First-principles data

| formula | method | remark | result |
|---|---|---|---|
| F-43m AlSb (110) on top of Pm-3m Sr3BiN (110) | r2SCAN+rVV10 with HSE06 band edges | - | conduction-band offset (AlSb minus Sr3BiN) 0.419 eV |
| F-43m BP (100) on top of F-43m GaN (100), fit 2 | r2SCAN+rVV10 with dielectric-dependent hybrid r2SCAN band edges | this method missed its lab check | conduction-band offset (BP minus GaN) 0.81 eV |
| Fm-3m SrO (100) on top of R3m GeTe (11-20) | r2SCAN+rVV10 with HSE06 band edges | - | conduction-band offset (SrO minus GeTe) 3.45 eV |
| F-43m BeTe(110) on F-43m AlAs(110) | HSE06 | this method missed its lab check | conduction-band offset (BeTe minus AlAs) 0.69 eV |